DFT results

At the DFT (LDA) level, SrRh2 (space group Fd-3m) shows a unit cell volume of 430.4 Å³ and a number of formula units Z of 8.

According to DFT-PBEsol, Ag2HgSnS2Se2 (space group Fmm2) has a cell volume of 817.7 Å³ and a number of formula units Z of 4.

According to PET-OMat-S (machine-learned potential), Co₄GeSi (space group P-6m2) has a unit cell volume of 66.86 Å³, a number of formula units Z of 1 and a volume per atom of 11.14 Å³.

At the DFT (LDA) level, Ca₂PtGaO₆ (space group R-3) shows a unit-cell volume (hexagonal axes) of 328.5 Å³ and a number of formula units Z of 3.

At the DFT-PBE level, Ti₂WC₃ (space group I4/mmm) shows a unit cell volume (Z = 2) of 122.7 Å³.

According to CHGNet 0.3.0 (machine-learned potential), Ga₄Bi₃P (space group P-43m) has a volume of the conventional unit cell (8 atoms) of 234.3 Å³ and a volume per atom of 29.29 Å³.

At the DFT-r2SCAN level, Mg₃RhPt₂ (space group P4/mmm) shows a unit cell volume of 90.72 Å³ and a number of atoms in the cell of 6.

At the OFR2 level, CdSiP2 (space group I-42d) shows a volume of the unit cell of 336.7 Å³ and a number of formula units Z of 4.

At the DFT-PBEsol level, CaMn₂Bi₂ (space group P2₁/m) (remark: not the ground state) shows a unit cell volume (10 atoms) of 234.9 Å³ and a volume per atom of 23.49 Å³.

At the DFT-PBE level, Sr₃TiRuO₇ (space group I4mm) shows a cell volume of 318.1 Å³ and a number of atoms in the cell of 24.

At the DFT-HSE06 level, ordered Al₀.₅In₀.₅Se (space group Cm) shows a volume of the unit cell of 186.0 Å³ and a number of atoms in the cell of 8.

At the DFT-PBEsol level, ZrNbSn₂Sb₂ (space group P4mm) shows a unit cell volume of 133.8 Å³ and a number of atoms in the cell of 6.

At the r2SCAN+U level, CuAsTeO₆ (space group P-31c) shows a unit-cell volume of 205.7 Å³, a number of atoms in the cell of 18 and a volume per atom of 11.43 Å³.

At the DFT-PBEsol level, Cs₃AgAuI (space group I4/mmm) shows a volume of the conventional unit cell (Z = 4) of 979.6 Å³.

According to DFT-r2SCAN, YScGe₂O₇ (space group C2) has a unit-cell volume of 288.2 Å³ and a number of atoms in the cell of 22.

According to vdW-DF3-opt2, BaCu₃In (space group I4mm) has a conventional cell volume (10 atoms) of 210.5 Å³.

At the DFT-PBEsol level, Sc₃AuO₆ (space group P-1) shows a conventional cell volume (Z = 1) of 113.0 Å³.

According to DFT-r2SCAN, Sc₃HfCN₄ (space group Cmmm) has a unit cell volume (Z = 4) of 500.0 Å³.

According to PET-MAD-S 1.6 (machine-learned potential), InAl₂N₃ (space group I-4m2) has a conventional cell volume (12 atoms) of 143.8 Å³ and a volume per atom of 11.98 Å³.

At the DFT-r2SCAN level, TaCuGaAl (space group Pmmm) shows a cell volume (Z = 1) of 58.32 Å³.

At the MACE-MPA-0 (machine-learned potential) level, SrCaU₂O₈ (space group P2/m) shows a cell volume of 163.7 Å³, a number of formula units Z of 1 and a volume per atom of 13.64 Å³.

At the DFT-r2SCAN level, beta-tin elemental silicon shows a unit cell volume of 60.91 Å³ and a number of atoms in the cell of 4.

According to optB86b-vdW, SeOCl₂ (space group P2₁/m) has a conventional cell volume (8 atoms) of 190.5 Å³ and a volume per atom of 23.82 Å³.

According to DFT-PBEsol, InAl₃As₂P₂ (space group Pm) has a volume of the unit cell (8 atoms) of 182.5 Å³.